Zn2SnPbAs2Sb2 (space group Ama2) / hybrid DFT (HSE06) (remark: doubtful: it includes the strain energy of another functional's geometry) / formation energy -0.09 eV/atom
BaRhIrAl2 (space group I-4m2) / DFT-PBEsol (remark: without LO-TO splitting) / highest zone-center phonon 352 cm-1
a-(TiO2)0.837(Ta2O5)0.163 / DFT (r2SCAN) (remark: a learned potential made the glass) / static dielectric constant 29.399
InGaAl4N3P3 (space group Cm), +3% uniaxial strain along [100] / DFT-PBEsol (remark: without LO-TO splitting) / highest zone-center phonon 682 cm-1
NaAgI6 (space group P-1) / hybrid DFT (HSE06) / theoretical band gap 0.88 eV
B4P3Sb (space group Amm2), +0.75% [001] uniaxial strain / GFN1-xTB (tight binding) / energy relative to the unstrained cell 0.520 meV/atom / uniaxial stress, positive in tension 1.701 GPa
CaMg6Ga2 (space group C2/m) / DFT (r2SCAN) / density 2.53 g/cm³ / energy above competing phases 109 meV/atom / cohesive energy 2.10 eV/atom / states at Fermi level 0.38 per eV per atom
PaMn3Ni2 (space group Amm2) / DFT (r2SCAN) / largest atomic moment 3.40 μB / magnetisation 0.00 T / size of the spin polarisation at Fermi level 0.00 % / lead of parallel spins over the best other order -58 meV per magnetic atom
MoO3 (space group R3c) / DFT (r2SCAN) / highest mode slope -2.3 cm-1/GPa / highest mode Gruneisen parameter -0.06 / least Gruneisen parameter of modes from 50 cm-1 -0.4 / bulk modulus 29 GPa
ZrRhCu2 (space group I4/mmm) / DFT (r2SCAN) / plasma energy 4.7 eV / root mean square Fermi speed 0.61 ×10⁶ m/s / coupling weighted logarithmic mean phonon energy 13 meV / coupling weighted root mean square phonon energy 17 meV / lambda times mean square phonon energy 71 meV² / phonon energy below which half of lambda lies 14 meV
LiPd4Bi (space group C2/m) / DFT (r2SCAN) / volume 16.2 Å³/atom
MgAu6Zn5 (space group Immm) / DFT (r2SCAN) / states at Fermi level with spin-orbit coupling 0.22 per eV per atom
YMg4Pd (space group Pmma) / DFT (r2SCAN) / volume 22.4 Å³/atom
Rh6AgCu (space group C2/m) / WC / density of states within about 0.2 eV of the Fermi level 1.247 states/eV per atom
polar orthorhombic HfO2 (space group Pca21), +3.38% [010]/[001] shear strain / hybrid DFT (HSE06) / theoretical smallest direct gap 6.338 eV / energy relative to the unstrained cell 3.959 meV/atom / shear stress 3.372 GPa [measured: unstrained HfO2 (phase not stated): smallest direct gap 5.9 eV]
Fm-3m CsF(100) on R-3m RbErS2(0001) / r2SCAN+rVV10 with HSE06 band edges (remark: 4f levels left out) / valence offset (film less substrate) -3.02 eV / conduction offset (film less substrate) 1.17 eV
cubic SrTl(111)/fcc Cu(111), lattice match 3 / r2SCAN+rVV10 / work of separation 1.97 J/m² / shortest distance across 2.60 Å / contact potential -1.47 eV
Na2SrSnBr6 (space group R3) / hybrid DFT (HSE06) / theoretical smallest direct gap 4.256 eV
ordered Ag2AuTa0.5Nb0.5S4 (space group P-4m2), (001) in-plane biaxial strain of -3% / hybrid DFT (HSE06) / lattice constant a 8.453 Å / lattice constant c 5.971 Å / density 5.277 g/cm³ / mean distance to the nearest neighbour 2.398 Å / shortest distance from S to its first shell of neighbours 2.328 Å / longest distance from S to its first shell of neighbours 2.526 Å
CsGdMnO3 (space group Cmcm) / r2SCAN+U / quadrupole coupling size (Gd) 604 MHz / highest NQR line (Gd) 317 MHz / field gradient Vzz (Mn) -12.1 ×10²¹ V/m² / field gradient's asymmetry (Mn) 0.45 / quadrupole coupling size (Mn) 96.2 MHz / highest NQR line (Mn) 27.8 MHz
Sr2MgNi3Sn4 (space group P-4m2) / DFT (r2SCAN) / interband ε2 (3 eV) 9.7 / interband ε2 (5 eV) 6.6
Si(110) covered by α-FeSi2, with H segregated at the interface / DFT (r2SCAN) / interface energy 1.20 J/m²
Sr2Fe3O3Se2 (space group Pbam) / DFT (r2SCAN) (remark: without scattering by spins) / lattice thermal conductivity along a at 300 K by the Boltzmann equation in r2SCAN 2.02 W/(m K) / lattice thermal conductivity along b at 300 K by the Boltzmann equation in r2SCAN 1.33 W/(m K) / lattice thermal conductivity along c at 300 K by the Boltzmann equation in r2SCAN 3.65 W/(m K) / mean lattice thermal conductivity with one isotope of each element at 300 K by the Boltzmann equation in r2SCAN 2.35 W/(m K) / lattice thermal conductivity in its best direction at 300 K by the Boltzmann equation in r2SCAN 3.65 W/(m K)
Ca2InRuO6 (space group C2/m) / DFT (r2SCAN) / energy above hull 28 meV/atom / cohesive energy 5.20 eV/atom / density 5.30 g/cm³